Simulation summary

CrCu2 (space group I4/mmm, No. 139) | MACE-MPA-0 (machine-learned potential) (remark: not the ground state) | lowest optical phonon at the zone centre (negative if imaginary) 122.5 cm⁻¹
Ba2HgO2Cl2 (space group C2/m), on the lattice of Sr2HgO2Cl2 | r²SCAN | lowest optical phonon at the zone centre (negative if imaginary) 76.53 cm⁻¹ | mean electronic relative permittivity 3.644 | long-wavelength refractive index (mean over directions) 1.909
cobalt monoboride (CoB) (space group Pnma, No. 62), +3% (010) biaxial strain, out-of-plane dimension fixed | MACE-MPA-0 (machine-learned potential) | lowest optical phonon at the zone centre (negative if imaginary) 149.6 cm⁻¹
ordered Hf0.75Zr0.25O2 (space group P-4m2, No. 115), (110) in-plane biaxial strain of -1% | PBEsol | lowest optical phonon at the zone centre (negative if imaginary) 47.38 cm⁻¹ | mean electronic relative permittivity 5.273 | long-wavelength refractive index (mean over directions) 2.296
Sc5PdIn4 (space group P4/mmm) | PBEsol | lowest optical phonon at the zone centre (negative if imaginary) 48.39 cm⁻¹
Ag4H3F (space group I4/mmm, No. 139) | r²SCAN | lowest optical phonon at the zone centre (negative if imaginary) -451.5 cm⁻¹
HfPdCuSn2 (space group I-4m2, No. 119) | HSE06 | lowest optical phonon at the zone centre (negative if imaginary) 56.68 cm⁻¹
AgCd2InSe4 (space group I-42m, No. 121) | r²SCAN | lowest optical phonon at the zone centre (negative if imaginary) 33.63 cm⁻¹
Co2AgSi2 (space group P4/mbm, No. 127) | PBEsol | lowest optical phonon at the zone centre (negative if imaginary) 33.27 cm⁻¹ | resistivity from phonons at 300 K (in the basal plane) 12.50 μΩ cm | resistivity from phonons at 300 K (along c) 13.56 μΩ cm | electron-phonon coupling constant λ 0.116 | electrons' mean free path at 300 K 16.88 nm
TiAl3-type TaNi3, (001) in-plane biaxial strain of -1.2% | PBEsol | lowest optical phonon at the zone centre (negative if imaginary) 162.9 cm⁻¹
TiOs2Sn (space group Fm-3m, No. 225), keeping the TiOs2Ge lattice | r²SCAN | lowest optical phonon at the zone centre (negative if imaginary) 214.0 cm⁻¹
V4Mo (space group R-3m, No. 166), at 4 gigapascals | HSE06 (remark: doubtful: the k-mesh, or the interpolation on it, may be too coarse) | lowest optical phonon at the zone centre (negative if imaginary) 205.4 cm⁻¹